{"formula": "tetragonal Al2ZnSe4", "sg": "I-4, tetragonal", "case": "v_Se", "xc": "DD-RSH-CAM", "(0/2+) CTL above the VBM [eV]": 1.66, "(0/2+) CTL below the CBM [eV]": 2.25}
{"formula": "alpha-quartz GeO2", "sg": "P3121", "case": "F on O's site", "xc": "DD-RSH-CAM", "(1-/1+) CTL above the VBM [eV]": 6.09, "(1-/1+) CTL below the CBM [eV]": 2.47}
{"formula": "amorphous Hf16.67O66.67Si16.67", "case": "v_O, mean over sites", "xc": "HSE", "remark": "this method failed its lab check; a learned potential made the glass", "(2-/1-) CTL above the VBM [eV]": 5.37, "(2-/1-) CTL below the CBM [eV]": 0.57, "(0/2+) CTL above the VBM [eV]": 3.52, "(0/2+) CTL below the CBM [eV]": 2.42, "(2-/0) CTL above the VBM [eV]": 5.41, "(2-/0) CTL below the CBM [eV]": 0.53}
{"formula": "monoclinic SnTiO3", "sg": "P21/m, monoclinic", "case": "v_O, site 2e at 0.81 0.25 0.33", "xc": "r2SCAN+rVV10 with HSE06 band edges", "(1+/2+) CTL above the VBM [eV]": 1.42, "(1+/2+) CTL below the CBM [eV]": 1.67, "(0/1+) CTL above the VBM [eV]": 1.83, "(0/1+) CTL below the CBM [eV]": 1.25, "(1-/0) CTL above the VBM [eV]": 2.16, "(1-/0) CTL below the CBM [eV]": 0.93}
{"formula": "2H-SnS2", "sg": "P-3m1", "case": "Fe on Sn's site", "xc": "HSE", "remark": "further charges may be stable", "(2+/4+) CTL above the VBM [eV]": 0.44, "(2+/4+) CTL below the CBM [eV]": 1.96, "(0/2+) CTL above the VBM [eV]": 0.48, "(0/2+) CTL below the CBM [eV]": 1.92, "(1-/0) CTL above the VBM [eV]": 1.37, "(1-/0) CTL below the CBM [eV]": 1.03}
{"formula": "BeCdGe2P4", "sg": "I-4", "case": "Al on Ge's site, site 2b at 0 0 0.5", "xc": "r2SCAN with HSE06 band edges", "(1-/0) CTL above the VBM [eV]": 0.04, "(1-/0) CTL below the CBM [eV]": 1.68}
{"formula": "bromellite (BeO)", "case": "F_O-F_O complex", "xc": "PBE0", "remark": "F_O–F_O(-3) may not be converged", "(3-/2-) CTL above the VBM [eV]": 8.93}
{"formula": "monoclinic CdCu2GeSeS3", "sg": "Cm, monoclinic", "case": "In_Cd", "xc": "HSE", "(0/1+) CTL above the VBM [eV]": 1.40, "(0/1+) CTL below the CBM [eV]": 0.01}
{"formula": "tetragonal ZnCdTe2", "sg": "P-4m2, tetragonal", "case": "Te_Zn", "xc": "r2SCAN+rVV10 with HSE06 band edges", "remark": "further charges may be stable", "(1+/2+) CTL above the VBM [eV]": 0.05, "(1+/2+) CTL below the CBM [eV]": 1.77, "(0/1+) CTL above the VBM [eV]": 0.42, "(0/1+) CTL below the CBM [eV]": 1.40, "(2-/0) CTL above the VBM [eV]": 1.22, "(2-/0) CTL below the CBM [eV]": 0.59}
{"formula": "In2Se2S", "sg": "I41md", "case": "S on In's site", "xc": "DD-RSH-CAM", "remark": "From another starting structure this defect rearranged the whole cell, so a lower form exists, its energies are upper limits, and its levels may be wrong", "(1-/0) CTL above the VBM [eV]": 1.46, "(1-/0) CTL below the CBM [eV]": 1.63}
{"formula": "tetragonal B2AsP", "sg": "P-4m2, tetragonal", "case": "v_P", "xc": "r2SCAN with HSE06 band edges", "remark": "further charges may be stable", "(2-/1-) CTL above the VBM [eV]": 1.23, "(2-/1-) CTL below the CBM [eV]": 0.58}
{"formula": "monoclinic InLaGeS4", "sg": "P21, monoclinic", "case": "La_In", "xc": "HSE", "remark": "further charges may be stable", "(0/2+) CTL above the VBM [eV]": 1.24, "(0/2+) CTL below the CBM [eV]": 0.93}
{"formula": "trigonal GaInAg2O4", "sg": "P-3m1, trigonal", "case": "N_O, site 2d at 1/3 2/3 0.42", "xc": "HSE", "remark": "further charges may be stable", "(1-/0) CTL above the VBM [eV]": 0.74, "(1-/0) CTL below the CBM [eV]": 1.01}
{"formula": "spinel Sc2CdSe4", "case": "Li_Cd", "xc": "r2SCAN+rVV10 with HSE06 band edges", "(1-/0) CTL above the VBM [eV]": 0.04, "(1-/0) CTL below the CBM [eV]": 1.31}
{"formula": "AlAs", "case": "O_As-O_As complex", "xc": "r²SCAN", "remark": "the host may rearrange around O_As–O_As(0); the host may rearrange around O_As–O_As(-2)", "(2-/0) CTL above the VBM [eV]": 1.84}
{"formula": "amorphous In40O60", "case": "Fe_In, mean over sites", "xc": "HSE", "remark": "this method failed its lab check; a learned potential made the glass", "(0/1+) CTL above the VBM [eV]": 0.98, "(0/1+) CTL below the CBM [eV]": 1.14}